Calculated properties

DFT-r2SCAN run on Si(001)/PtSi(001) heterointerface with Ga atoms occupying Si sites, 0.84×10¹⁴ per cm² (remark: an idealized interface; this method failed its lab check) finished: energy of the substitutional solute deep inside the Si region, relative to the primary interface site = 1.19 eV, energy at the substitutional site in the seventh Si atomic layer relative to the main interface site = 1.18 eV, energy at the substitutional site in the third Si atomic layer relative to the main interface site = 0.86 eV, energy with respect to the main interfacial site when replacing Si in the first atomic layer of silicon = 0.23 eV, solute energy relative to the main interface site (substituted for Si, second atomic layer on the PtSi side) = 0.00 eV, relative energy for Si-site substitution in the fourth PtSi atomic layer (main interface site = 0) = 0.03 eV